Computed values

DFT (PBEsol) run on orthorhombic Co2FePt5 (Amm2) finished: cell volume = 218.7 Å³, number of atoms in the cell = 16
r2SCAN meta-GGA run on rhombohedral CaIn2O6Ti (R3) finished: unit-cell volume (hexagonal axes) = 2890 Å³, number of atoms in the cell = 240, volume per atom = 12.04 Å³
TPSS run on delafossite copper indium oxide (R-3m) finished: unit-cell volume (hexagonal axes) = 168.4 Å³, number of atoms in the cell = 12
r2SCAN meta-GGA run on ZrNb2O5 (R-3) finished: unit cell volume (hexagonal axes, 240 atoms) = 3269 Å³
r2SCAN meta-GGA run on rhombohedral Ba3Dy4O9 (R32) finished: unit cell volume (hexagonal axes) = 817.0 Å³, number of atoms in the cell = 48
r2SCAN meta-GGA run on cubic Al7In (Fm-3m) finished: unit-cell volume = 546.7 Å³, number of atoms in the cell = 32
DFT (PBEsol) run on monoclinic Ba2Cu4Zn5 (C2/m) finished: unit cell volume = 430.7 Å³, number of formula units Z = 2, volume per atom = 19.58 Å³
HSE06 hybrid DFT run on cubic GaPt6Sb (Fm-3m) finished: unit-cell volume = 499.8 Å³, number of formula units Z = 4
DFT (PBE) run on hexagonal BMnV (P-62m) finished: cell volume (Z = 3) = 86.22 Å³
DFT (PBE) run on orthorhombic Co4HfSi4Zr (Cmmm) finished: unit cell volume (20 atoms) = 268.9 Å³
AM05 run on rhombohedral HgPb4S3Se2 (R3m) finished: volume of the conventional unit cell (hexagonal axes) = 771.6 Å³, number of formula units Z = 3
MACE-MPA-0 (machine-learned potential) run on monoclinic La2MgO6Ti (P21/c) finished: unit-cell volume (Z = 2) = 249.9 Å³
DFT (PBEsol) run on tetragonal Au3Cu6Pd2Pt (I4mm) finished: volume of the unit cell (Z = 2) = 326.8 Å³
r2SCAN meta-GGA run on LiCaN (P21/c) finished: unit cell volume = 672.0 Å³, number of formula units Z = 16
r2SCAN+rVV10 run on tetragonal BaCs4I6 (P4/mmm) finished: volume of the unit cell (11 atoms) = 511.6 Å³
r2SCAN meta-GGA run on monoclinic Ru2SnTm2 (C2/c) finished: volume of the unit cell (Z = 4) = 414.8 Å³
PET-OMat-S (machine-learned potential) run on monoclinic Ca2SSe3TeZn3 (Cm) finished: unit cell volume = 527.5 Å³, number of atoms in the cell = 20
DFT-LDA run on Sr2TiPbO6 (R-3) finished: cell volume (hexagonal axes) = 385.4 Å³, number of atoms in the cell = 30
r2SCAN+U+rVV10 run on rhombohedral F15LiTiV2 (R3c) finished: volume of the conventional unit cell (hexagonal axes, Z = 6) = 1371 Å³, volume per atom = 12.03 Å³
DFT (PBEsol) run on AuFeO2 (C2/m) finished: conventional cell volume (8 atoms) = 94.19 Å³
r2SCANh run on triclinic AsGe8MoSi7Sn15 (P1) finished: unit cell volume (Z = 1) = 885.4 Å³
DFT (PBE) run on orthorhombic Fe2GaN3 (Imm2) finished: unit cell volume = 123.4 Å³, number of atoms in the cell = 12, volume per atom = 10.28 Å³
r2SCAN+rVV10 run on cubic CaIn2O4 (calcium indate) (Fd-3m) finished: cell volume (Z = 8) = 792.4 Å³, volume per atom = 14.15 Å³
PET-OMat-S (machine-learned potential) run on orthorhombic CdNa2S3SeSi (Cmm2) finished: unit cell volume (Z = 4) = 716.7 Å³, volume per atom = 22.40 Å³
r2SCAN meta-GGA run on tetragonal AsCrCs (P4/nmm) finished: unit cell volume = 235.2 Å³, number of formula units Z = 2
r2SCAN meta-GGA run on triclinic B6Ca3Ge2O18Sn (P-1) finished: volume of the conventional unit cell = 310.5 Å³, number of formula units Z = 1
SCAN run on tetragonal AlIn2N3 (I-4m2) finished: unit cell volume (Z = 2) = 163.3 Å³
r2SCAN+rVV10 run on orthorhombic Hf2N2Po (Immm) finished: volume of the unit cell (Z = 2) = 195.9 Å³
SevenNet-0+D3(BJ) (machine-learned potential) run on tetragonal Au2Bi2O2SSe (P4mm) finished: unit-cell volume (8 atoms) = 144.7 Å³
BEEF-vdW run on triclinic Ag2BaHfSSe3 (P1) finished: unit cell volume = 232.1 Å³, number of atoms in the cell = 8, volume per atom = 29.01 Å³
MS-PBEl run on rhombohedral AlAsPTl (R3m) finished: volume of the conventional unit cell (hexagonal axes, Z = 6) = 611.6 Å³
PBE+D3(BJ) run on CdZn3O4 (P-43m) finished: volume of the unit cell = 103.5 Å³, number of formula units Z = 1